First-principles data

We ran DFT (PBEsol) on CdS [Cmc21] and found that its bulk modulus is 62 GPa. As measured, CdS (wurtzite, P63mc) has a bulk modulus of 62 GPa (298 K).
When MgPd₄P₂ [#65] is calculated with r2SCAN+rVV10, the net spin moment is 0.00 μB per atom.